Calculated properties

We ran r²SCAN on KCeNiS3 (space group #63) and found that its principal component of the electric field gradient at the potassium site is -0.44 ×10²¹ V/m², its (V_xx − V_yy)/V_zz at the K site is 0.12, its magnitude of e²qQ/h at the K site is 0.635 MHz, its highest K NQR frequency is 0.318 MHz, its principal component of the electric field gradient at the nickel site is -14.4 ×10²¹ V/m² and its (V_xx − V_yy)/V_zz at the Ni site is 0.39.

We ran r2SCAN+rVV10 on Ca4Pt3Bi8 (space group #115) and found that its mean Bader basin volume V_Bader of Ca is 14.4 Å^3, its mean Bader basin volume V_Bader of Pt is 25.5 Å^3 and its mean Bader basin volume V_Bader of Bi is 34.1 Å^3.

We ran r²SCAN on crystalline PdRu on amorphous Al2O3 with 4.5 O/nm² between them (remark: a learned potential made the glass; this method failed its lab check) and found that its effective work function (EWF) is 5.885 eV.

When IrAsS (space group #29) is calculated with r²SCAN, the maximum thickness-shear electromechanical coupling coefficient k² is 0.0 %, the highest transverse thin-film piezoelectric coefficient e_31,f is 0.15 C m⁻² and the energy-harvesting figure of merit FOM_max is 0.14 GPa.

When HfMnGa (space group #194) is calculated with r²SCAN, the calculated E_g^SOC is 0.00 eV.

We ran HSE06 on 2H-molybdenum(IV) sulfide and found that its calculated smallest direct band-gap energy E_g,dir is 2.12 eV and its calculated E_g^SOC is 1.44 eV.

We ran HSE06 on Cu2SiSeS2 (space group #44) and found that its calculated smallest direct band-gap energy E_g,dir is 1.34 eV.

We ran r²SCAN on CaBiUO2 (space group #107) and found that its principal component of the electric field gradient at the calcium site is 0.62 ×10²¹ V/m², its (V_xx − V_yy)/V_zz at the Ca site is 0.05, its magnitude of e²qQ/h at the Ca site is 0.616 MHz, its highest Ca NQR frequency is 0.132 MHz, its principal component of the electric field gradient at the bismuth site is -77.5 ×10²¹ V/m² and its (V_xx − V_yy)/V_zz at the Bi site is 0.01.

We ran PET-OMat-S (machine-learned potential) on Ti4TaCo3 (space group #123) and found that its incompressibility is 155 GPa.

When C4H8BF4LiO (space group #14) is calculated with HSE06, the calculated smallest direct band-gap energy E_g,dir is 7.56 eV and the calculated E_g^SOC is 7.56 eV.

We ran r2SCAN+U on Sr2InWO6 (space group #14) and found that its CBM effective mass is 4.40 mₑ.

We ran r2SCAN+rVV10 on P-31m PbSb2O6(10-12) covered by I4/mcm W2B(001) (remark: this method failed a lab check: work of separation) and found that its W_sep is 2.98 J/m2.

When BaPtTe (space group #187) is calculated with r2SCAN+rVV10, the per-atom electron population of the occupied Ba(5p) states is 6.0, the centroid of the occupied Ba 5p PDOS (E_F = 0) is -14.14 eV, the per-atom electron population of the occupied Pt(5d) states is 9.3, the centroid of the occupied Pt 5d PDOS (E_F = 0) is -3.17 eV, the per-atom electron population of the occupied Te(5s) states is 1.8 and the centroid of the occupied Te 5s PDOS (E_F = 0) is -12.50 eV.

When Rh4SnSb3 (space group #6) is calculated with r²SCAN, the shear modulus G is 62.0 GPa, the elastic modulus is 163 GPa, the Poisson's ratio is 0.31, the calculated density is 10 g/cm³, the bulk modulus (K) is 144 GPa and the universal anisotropy index A^U is 1.1.

When ZrNbTi2N4 (space group #25) (same cell size and shape as ZrNbW2N4) is calculated with r²SCAN, the calculated bandgap energy is 0.00 eV.

We ran r2SCAN+rVV10 on P4/nmm LaCuOS(001) on Fm-3m Mg2Sn(110), fit 4 and found that its W_sep is 1.19 J/m2, its minimum distance across the interface d_min is 2.50 angstrom and its dipole-induced potential shift at the interface is -0.350 eV.